Calculated properties

crystal	space group	method	remark	magnetic moment [μB per formula unit]
Fe3Y	P63/mmc	r2SCAN meta-GGA	-	6.49
hexagonal tungsten monocarbide	-	GGA-PBEsol	-	0.00
Mn2Se3	P-6m2	r2SCAN meta-GGA	-	8.0
AuFe2V2	P4/mbm	r2SCAN meta-GGA	-	0.9
MgSc(CN2)N	R3m	r2SCAN meta-GGA	-	0.00
Y7SbSe5	Cmcm	r²SCAN+rVV10	-	0.83
Ba3O18PaTa5	P321	r2SCAN meta-GGA	-	0.00
AsInO3	R3m	r²SCAN+rVV10	-	0.00
B3CsO9Zn4	P2/c	r2SCAN meta-GGA	-	0.00
Cs2Li2O4Rh	Immm	mTASK	other calculations of this phase find no net moment	1.00
GeTiV	P-62m	revTPSS	-	0.70
LaLiSe4Sn	Ama2	r²SCAN+rVV10	-	0.00